Compound; Symmetry; System; Functional; Remark; Result; observed
Au7GaGe2; Cmmm, orthorhombic; -; DFT (r2SCAN); -; "average Au Bader charge -0.29 e; average Ga Bader charge 0.78 e; average Ge Bader charge 0.62 e"; -
AsGeP; C2, monoclinic; -; DFT (r2SCAN); -; "NLO coefficient d_powder 26.4 pm/V; largest second-harmonic generation d coefficient for all-parallel polarisations 41.0 pm/V; Miller's rule coefficient Δ 0.055 pm/V"; -
O6SbTiTl; P312, trigonal; -; r²SCAN shifted to the HSE06 gap; -; "refractive index at 589 nm (E ⊥ c) 2.33; real part of the refractive index for E ∥ c at 589 nm 2.25"; -
BiLi4Se8Y3; R-3m, rhombohedral; -; r²SCAN shifted to the HSE06 gap + spin-orbit coupling; -; "calculated optical absorption onset relative to Eg 0.38 eV; photon energy hν at the 10 per micron onset of direct absorption 2.79 eV; direct absorption coefficient at 589 nm 0.00 per μm; maximum theoretical PV efficiency for a 0.5-micrometer-thick absorber (direct absorption only) 9.2 %"; -
CaCrCuS3; P2_1/m, monoclinic; -; r²SCAN and HSE06; -; max. polar LO freq. 351 cm⁻¹; -
CdI2-type magnesium diiodide; P-3m1, trigonal; -; RPBE; it relaxed far from the starting structure; "length of lattice vector a 4.283 angstrom; unit-cell parameter c 8.664 angstrom"; a = 4.157 Å (CdI2 type)
As4K4Sr2Ti; Cc, monoclinic; -; r²SCAN+rVV10; -; "Vzz(Ti) -0.96 ×10²¹ V/m²; electric field gradient asymmetry η at the titanium nucleus 0.12; magnitude of CQ(Ti) 5.75 MHz; frequency of the uppermost Ti NQR line 1.23 MHz"; -
InGaNAs; R3m; (11-20) surface, 7.4 Å film; DFT (LDA); -; calculated minimum direct band gap 0.374 eV; -
Co4Ni3V2; C2/m, monoclinic; -; DFT (r2SCAN); -; "average V Bader charge 1.08 e; average Co Bader charge -0.23 e; average Ni Bader charge -0.41 e"; -
Ag2CdSnTe4; I-4, tetragonal; temperature: 300; Boltzmann equation in PET-MAD, on a structure that the potential relaxed and DFT didn't; -; "average lattice thermal conductivity at 300 K from the Boltzmann transport equation with a machine-learned potential 1.18 W/(m K); BTE-calculated κ_latt in the direction of easiest heat flow at 300 K (ML interatomic potential) 1.21 W/(m K); κL along the lowest-κ direction at 300 K (MLIP, BTE) 1.13 W/(m K); max-to-min anisotropy ratio of the phonon thermal conductivity at 300 K from BTE calculations with a machine-learned force field 1.07; isotropic average of κl at 300 K in the absence of isotopic disorder (MLFF-based Boltzmann transport calculation) 1.19 W/(m K); mean relative phonon linewidth at 300 K (BTE, machine-learning potential) 5.84 %"; -
Pt2ScSi; Cmcm, orthorhombic; (001) slab, terminated by Pt over Pt; DFT (r2SCAN); -; work function 4.64 eV; -
C2H14F4O5TeZr; P-1; -; DFT (LDA); doubtful; electron band mass 4.10 m_0; -
TeSe2; R-3m; -; r²SCAN+rVV10; -; "DOS-weighted average phonon frequency ωav 107 cm⁻¹; first-moment Debye temperature 206 K; largest phonon band gap 9 cm⁻¹; vibrational zero-point energy 20.0 meV/atom; specific heat capacity at constant volume cV (T = 298 K) 0.255 J/g·K"; -
gallaborane (GaH2(BH4)); C2/c, monoclinic; -; r²SCAN+rVV10; -; "distance to the convex hull 63 meV/atom; cohesive energy 2.89 eV atom⁻¹; mass density 1.84 g/cm3"; -
Au2Ga5Sr; C2/m, monoclinic; -; DFT (r2SCAN); -; "Vzz(Sr) 4.20 ×10²¹ V/m²; electric field gradient asymmetry η at the strontium nucleus 0.58; magnitude of CQ(Sr) 31.0 MHz; frequency of the uppermost Sr NQR line 5.02 MHz"; -
c-boron nitride; -; nearest-neighbor V_B–C_N pair; DFT (r2SCAN); "C_N–v_B(-3) may not be converged; C_N–v_B can rearrange into a lower defect"; E_bind (energy released on pairing) for (C_N–V_B)[3-] from C_N[1-] + V_B[2-] -0.90 eV; -